r2SCAN+SOC predicts that Y3AsTe2 (space group P-3m1) has a unit cell volume of 166.5 Å³ and a number of atoms in the cell of 6.
r2SCAN predicts that ScCoAlB6 (space group Pmma) has a volume of the conventional unit cell of 153.7 Å³, a number of atoms in the cell of 18 and a volume per atom of 8.540 Å³.
r2SCAN predicts that Y3Ga (space group Pm-3m) has a conventional cell volume (Z = 1) of 106.0 Å³.
optB88-vdW gives tetragonal BaMoO4 a cell volume of 403.0 Å³ and a number of atoms in the cell of 24.
r2SCAN gives Zr2Sn (space group P63/mmc) a cell volume of 132.6 Å³, a number of atoms in the cell of 6 and a volume per atom of 22.10 Å³.
PET-OMAD-S (machine-learned potential) gives Sc2Zr3N4 (space group P-3m1) a unit-cell volume of 115.4 Å³ and a number of formula units Z of 1.
PET-OMat-S (machine-learned potential) predicts that Cd2SnSe3S (space group Cm) has a volume of the unit cell of 424.7 Å³ and a number of formula units Z of 2.
r2SCAN gives Ti3MnCo2 (space group P4/mmm) a cell volume V of 78.90 Å³ and a number of atoms in the cell of 6.
r2SCAN predicts that V3CoNi4 (space group I4/mmm) has a cell volume of 180.6 Å³, a number of formula units Z of 2 and a volume per atom of 11.29 Å³.
rVV10 predicts that Hg2SbPO4I2 (space group Pm) has a cell volume of 222.1 Å³, a number of formula units Z of 1 and a volume per atom of 22.21 Å³.
r2SCAN predicts that Pt3Rh (space group Pm-3m) has a unit cell volume (4 atoms) of 59.58 Å³.
r2SCAN gives AgMgAlTe3 (space group Cm) a conventional cell volume of 381.9 Å³, a number of atoms in the cell of 12 and a volume per atom of 31.82 Å³.
PBE+D3(BJ) gives Mo2S3Se (space group P3m1) a cell volume V of 106.9 Å³ and a number of formula units Z of 1.
r2SCAN+U gives K2Fe3O6 (space group P-1) a unit cell volume (11 atoms) of 145.9 Å³.
PBEsol predicts that RbNaPb2As2 (space group Cm) has a unit cell volume of 375.2 Å³, a number of formula units Z of 2 and a volume per atom of 31.27 Å³.
r2SCAN gives AuAl5S8 (space group F-43m) a unit cell volume (56 atoms) of 1030 Å³ and a volume per atom of 18.40 Å³.